Computed values

r2SCAN+rVV10 run on KAs₄O₆Br (P6/mmm, #191) finished: C_V at 50 K = 76 J/(mol K), C_V at 100 K = 137 J/(mol K), C_V at 200 K = 200 J/(mol K), C_V at 298 K = 238 J/(mol K), C_V at 600 K = 280 J/(mol K), C_V at 1000 K = 292 J/(mol K)
r²SCAN run on Ba2Pt4Sn3Ge (P-4m2) finished: hull distance = 42 meV atom⁻¹, cohesion energy = 4.87 eV per atom, DOS(E_F) = 0.47 per eV per atom, bare linear specific-heat coefficient γ_b = 11.1 mJ/(mol K²), ρ_calc = 10.47 g/cc, DFT+SOC formation energy = -0.793 eV per atom